Simulation summary

## Ra3CoNb2O9 (space group P-3m1, No. 164)
r2SCAN+U results
energy above hull: 0.0 meV/atom
density: 8.26 g/cm³
formation energy with spin-orbit coupling: -2.962 eV/atom

## C3H10Cl2N2Pd (space group Pbcm)
r2SCAN+rVV10 results
energy above hull: 131 meV/atom
cohesive energy: 3.88 eV/atom
density: 2.32 g/cm³

## C28H24O4S4 (space group P-1, No. 2)
r2SCAN+rVV10 results
energy above hull: 205 meV/atom
cohesive energy: 5.02 eV/atom
density: 1.49 g/cm³

## AgMg2InS4 (space group Cm, No. 8)
r²SCAN results
energy above hull: 37 meV/atom
cohesive energy: 3.65 eV/atom
density: 3.52 g/cm³